Calculated properties

r2SCAN+U predicts that Sm3FeO6 [Cmc21] has an electrons per atom (filled shells, Sm 5d) of 1.2, a band centre from the valence band top (filled shells, Sm 5d) of -2.38 eV, an electrons per atom (filled shells, Fe 3d) of 5.7, a band centre from the valence band top (filled shells, Fe 3d) of -4.90 eV, an electrons per atom (filled shells, O 2p) of 5.0 and a band centre from the valence band top (filled shells, O 2p) of -1.84 eV. r2SCAN+rVV10 predicts that MnCaC [P4/nmm] has an electrons per atom (filled shells, Mn 3d) of 5.8, a band centre from the Fermi level (filled shells, Mn 3d) of -2.85 eV, an electrons per atom (filled shells, C 2p) of 3.7 and a band centre from the Fermi level (filled shells, C 2p) of -4.03 eV.